Compound & Symmetry & Case & Method & Calculated band gap [eV] \\
\hline
AlB₂N₃ & P3m1, #156 & at 2.5 GPa & MN12-SX & 4.61 \\
BaCa3Ge4O12 & Pm & - & PBEsol & 1.50 \\